TlAu2Sb (R-3m)
functional: PBEsol
lowest optical phonon at the zone centre (negative if imaginary): 72.14 cm⁻¹
mean linear thermal expansion coefficient at 300 K: 16.32 10⁻⁶/K
mean Grüneisen parameter at 300 K: 1.830
heat capacity at constant pressure at 300 K: 102.48 J/(mol K)
entropy at 298.15 K: 217.24 J/(mol K)

WNi3Zn2 (P4/mmm)
functional: r²SCAN
energy above hull: 40 meV/atom
cohesive energy: 4.29 eV/atom
states at Fermi level: 0.49 per eV per atom
unenhanced Sommerfeld coefficient: 6.96 mJ/(mol K²)
density: 11.25 g/cm³
formation energy with spin-orbit coupling: -0.141 eV/atom

Ca2YScS4 (P2/m)
functional: r²SCAN
energy above hull: 42 meV/atom
cohesive energy: 5.30 eV/atom
states at Fermi level: 0.38 per eV per atom
unenhanced Sommerfeld coefficient: 7.28 mJ/(mol K²)
density: 3.39 g/cm³

Rb3Sn4Br12 (Im-3)
functional: r²SCAN+rVV10
energy above hull: 69 meV/atom
cohesive energy: 2.97 eV/atom
states at Fermi level: 0.14 per eV per atom
unenhanced Sommerfeld coefficient: 6.3 mJ/(mol K²)
density: 3.91 g/cm³
formation energy with spin-orbit coupling: -1.164 eV/atom